Computed values

## NbMoO5Cl (P21/m)
r2SCAN+rVV10 results
magnetic moment: 0.00 μB per formula unit

## O3PbTi (Cmcm, No. 63)
r2SCAN+rVV10 results
magnetic moment: 0.00 μB per formula unit

## Gd3Sn7 (Cmmm)
HSE06 results
remark: other calculations of this phase find no net moment
magnetic moment: 21.31 μB per formula unit

## KBa7Bi3Se3 (R3)
r2SCANh results
magnetic moment: 0.00 μB per formula unit

## MnRu4SnV2 (P4/mmm, No. 123)
r2SCAN results
magnetic moment: 0.00 μB per formula unit

## NaRhIrAs2 (I-4m2)
r2SCAN results
magnetic moment: 0.00 μB per formula unit

## Ca2CeN4Ta (P2/m, No. 10)
r2SCAN results
magnetic moment: 0.00 μB per formula unit

## AlCuHg2Se4 (I-4, No. 82)
r2SCAN+rVV10 results
magnetic moment: 0.00 μB per formula unit

## Mg2Zn7Sn2TeO16 (C2)
HSE06 results
magnetic moment: 0.00 μB per formula unit

## trirutile-type Bi2MgO6
r2SCAN+U results
magnetic moment: 0.00 μB per formula unit

## rock-salt ZrN (Fm-3m)
r2SCAN results
magnetic moment: 0.00 μB per formula unit

## Fe3NS2 (Cmc21, No. 36)
r2SCAN results
magnetic moment: 0.00 μB per formula unit

## AgB3O5 (Pna21, No. 33)
HSE06 results
magnetic moment: 0.00 μB per formula unit

## Cu2F9K3Tl (C2, No. 5)
r2SCAN+U results
magnetic moment: 0.00 μB per formula unit

## cubic Cs2F6KMn
revPBE+D3 results
magnetic moment: 4.0 μB per formula unit

## 1T-Se2V
r2SCAN+rVV10 results
remark: the magnetic order is undecided
magnetic moment: 1.08 μB per formula unit

## F2KNa (Fd-3m, No. 227)
PBEsol results
magnetic moment: 0.00 μB per formula unit

## CuGe4Y2 (P-1, No. 2)
r2SCAN results
magnetic moment: 0.00 μB per formula unit

## B3Cd2Ti2 (P-3m1, No. 164)
r2SCAN+rVV10 results
magnetic moment: 0.00 μB per formula unit

## Ga3Ir (Pnma, No. 62)
PBE results
magnetic moment: 0.00 μB per formula unit

## Li6Ti12Cu2B32Br (R-3m)
r2SCAN results
magnetic moment: 0.00 μB per formula unit

## AuMgSb (I-4c2, No. 120)
r2SCAN results
magnetic moment: 0.00 μB per formula unit

## Br6Ga2Si (P-1, No. 2)
r2SCAN+D4 results
magnetic moment: 0.00 μB per formula unit

## In4IrLa3 (I4/mcm, No. 140)
r2SCAN results
magnetic moment: 0.00 μB per formula unit